Computed values

Crystal, Symmetry, Method, Result
La2YZn2Ga2, R-3m, r²SCAN, number of electrons in occupied 5d states per La atom 2.5; occupied La 5d band center relative to the Fermi level -1.91 eV; number of electrons in occupied 4f states per La atom 0.2; occupied La 4f band center relative to the Fermi level -1.09 eV; number of electrons in occupied 4d states per Y atom 2.2; occupied Y 4d band center relative to the Fermi level -2.19 eV
Ba2RhAuZn6, Fm-3m, r²SCAN, number of electrons in occupied 3d states per Zn atom 10; occupied Zn 3d band center relative to the Fermi level -7.42 eV
CoPd3As2, Ibam, r²SCAN, number of electrons in occupied 3d states per Co atom 8.0; occupied Co 3d band center relative to the Fermi level -2.21 eV; number of electrons in occupied 4d states per Pd atom 9.2; occupied Pd 4d band center relative to the Fermi level -3.51 eV; number of electrons in occupied 4s states per As atom 1.6; occupied As 4s band center relative to the Fermi level -12.50 eV
Ba2GaAl2, C2/m, r²SCAN, number of electrons in occupied 5p states per Ba atom 6.0; occupied Ba 5p band center relative to the Fermi level -13.88 eV; number of electrons in occupied 4s states per Ga atom 1.2; occupied Ga 4s band center relative to the Fermi level -6.24 eV; number of electrons in occupied 4p states per Ga atom 2.8; occupied Ga 4p band center relative to the Fermi level -1.81 eV
CeSe2Cl2, C2/m, r2SCAN+rVV10, number of electrons in occupied 5d states per Ce atom 2.0; number of electrons in occupied 4f states per Ce atom 1.0; occupied Ce 4f band center relative to the valence band maximum -1.20 eV; number of electrons in occupied 4p states per Se atom 4.1; occupied Se 4p band center relative to the valence band maximum -2.49 eV; number of electrons in occupied 3p states per Cl atom 5.3
Sc2InAl5, Amm2, r²SCAN, number of electrons in occupied 3d states per Sc atom 2.1; occupied Sc 3d band center relative to the Fermi level -2.03 eV; number of electrons in occupied 5s states per In atom 1.0; occupied In 5s band center relative to the Fermi level -6.39 eV; number of electrons in occupied 5p states per In atom 2.2; occupied In 5p band center relative to the Fermi level -3.91 eV
NdAgAs2, P4/nmm, r²SCAN, number of electrons in occupied 5d states per Nd atom 2.2; number of electrons in occupied 4d states per Ag atom 9.8; occupied Ag 4d band center relative to the Fermi level -4.64 eV; number of electrons in occupied 4s states per As atom 1.6; occupied As 4s band center relative to the Fermi level -10.55 eV; number of electrons in occupied 4p states per As atom 3.7
Ca3LaAg2, Pmc2_1, r²SCAN, number of electrons in occupied 5d states per La atom 2.6; occupied La 5d band center relative to the Fermi level -1.07 eV; number of electrons in occupied 4f states per La atom 0.1; occupied La 4f band center relative to the Fermi level -1.24 eV; number of electrons in occupied 4d states per Ag atom 9.8; occupied Ag 4d band center relative to the Fermi level -5.00 eV
TlSbH2F8, C2/m, r2SCAN+rVV10, number of electrons in occupied 6s states per Tl atom 2.0; occupied Tl 6s band center relative to the valence band maximum -1.03 eV; number of electrons in occupied 6p states per Tl atom 0.3; occupied Tl 6p band center relative to the valence band maximum -3.03 eV; number of electrons in occupied 5s states per Sb atom 0.6; occupied Sb 5s band center relative to the valence band maximum -7.99 eV
YRhAl5, P4/mmm, r²SCAN, number of electrons in occupied 4d states per Y atom 2.7; occupied Y 4d band center relative to the Fermi level -2.59 eV; number of electrons in occupied 4d states per Rh atom 8.5; occupied Rh 4d band center relative to the Fermi level -3.53 eV; number of electrons in occupied 3p states per Al atom 2.0; occupied Al 3p band center relative to the Fermi level -3.43 eV
U2Nb3Ge4, Pnma, r²SCAN, number of electrons in occupied 6d states per U atom 2.9; occupied U 6d band center relative to the Fermi level -2.78 eV; number of electrons in occupied 5f states per U atom 2.9; occupied U 5f band center relative to the Fermi level -0.60 eV; number of electrons in occupied 4d states per Nb atom 4.2; occupied Nb 4d band center relative to the Fermi level -2.09 eV
Ti2RuRh, Fm-3m, r²SCAN, number of electrons in occupied 3d states per Ti atom 2.7; occupied Ti 3d band center relative to the Fermi level -3.03 eV; number of electrons in occupied 4d states per Ru atom 7.4; occupied Ru 4d band center relative to the Fermi level -3.29 eV; number of electrons in occupied 4d states per Rh atom 8.3; occupied Rh 4d band center relative to the Fermi level -3.86 eV
CaAu4Sb, F-43m, r²SCAN, number of electrons in occupied 5d states per Au atom 9.8; occupied Au 5d band center relative to the Fermi level -4.44 eV; number of electrons in occupied 5s states per Sb atom 1.9; occupied Sb 5s band center relative to the Fermi level -9.01 eV; number of electrons in occupied 5p states per Sb atom 3.9; occupied Sb 5p band center relative to the Fermi level -2.76 eV
anhydrite-type NaClO4, -, r²SCAN, number of electrons in occupied 3p states per Cl atom 1.4; occupied Cl 3p band center relative to the valence band maximum -7.22 eV; number of electrons in occupied 2p states per O atom 4.7; occupied O 2p band center relative to the valence band maximum -2.69 eV
Nb5Ru6Al, Immm, r²SCAN, number of electrons in occupied 4d states per Nb atom 4.0; occupied Nb 4d band center relative to the Fermi level -3.32 eV; number of electrons in occupied 4d states per Ru atom 7.3; occupied Ru 4d band center relative to the Fermi level -3.27 eV; number of electrons in occupied 3p states per Al atom 2.2; occupied Al 3p band center relative to the Fermi level -3.97 eV
TiGa2Al, I4/mmm, r²SCAN, number of electrons in occupied 3d states per Ti atom 3.1; occupied Ti 3d band center relative to the Fermi level -1.58 eV; number of electrons in occupied 4s states per Ga atom 1.0; occupied Ga 4s band center relative to the Fermi level -6.73 eV; number of electrons in occupied 4p states per Ga atom 2.3; occupied Ga 4p band center relative to the Fermi level -3.83 eV
Y5Sc4Rh4, I4/m, r²SCAN, number of electrons in occupied 4d states per Y atom 2.0; occupied Y 4d band center relative to the Fermi level -1.83 eV; number of electrons in occupied 3d states per Sc atom 1.8; occupied Sc 3d band center relative to the Fermi level -1.77 eV; number of electrons in occupied 4d states per Rh atom 8.5; occupied Rh 4d band center relative to the Fermi level -2.64 eV
BaAg2ZnF8, P-1, r²SCAN, number of electrons in occupied 4d states per Ag atom 9.3; occupied Ag 4d band center relative to the valence band maximum -2.53 eV; number of electrons in occupied 5p states per Ba atom 5.9; occupied Ba 5p band center relative to the valence band maximum -10.05 eV; number of electrons in occupied 3d states per Zn atom 9.9; occupied Zn 3d band center relative to the valence band maximum -3.73 eV
Ag2CuGeS4, I-4, r²SCAN, number of electrons in occupied 4p states per Ge atom 2.2; number of electrons in occupied 3p states per S atom 4.7; occupied S 3p band center relative to the Fermi level -3.34 eV
Hf3Ni4Sb4, I-42m, r²SCAN, number of electrons in occupied 5p states per Sb atom 3.7; occupied Sb 5p band center relative to the valence band maximum -3.20 eV
Y6MgRu5, Immm, r²SCAN, number of electrons in occupied 4d states per Y atom 2.1; occupied Y 4d band center relative to the Fermi level -1.77 eV; number of electrons in occupied 4d states per Ru atom 7.5; occupied Ru 4d band center relative to the Fermi level -1.48 eV
AlTeS3, P2_1/c, r2SCAN+rVV10, number of electrons in occupied 3p states per Al atom 1.7; number of electrons in occupied 5s states per Te atom 1.9; occupied Te 5s band center relative to the valence band maximum -11.49 eV; number of electrons in occupied 5p states per Te atom 3.3; number of electrons in occupied 3p states per S atom 4.6; occupied S 3p band center relative to the valence band maximum -2.42 eV
Ba6IrP2Br3, C2/m, r2SCAN+rVV10, number of electrons in occupied 4p states per Br atom 5.8; occupied Br 4p band center relative to the valence band maximum -4.01 eV
ThCuPO, P4/nmm, r²SCAN, number of electrons in occupied 3p states per P atom 4.0; occupied P 3p band center relative to the Fermi level -3.72 eV; number of electrons in occupied 2p states per O atom 4.6; occupied O 2p band center relative to the Fermi level -5.58 eV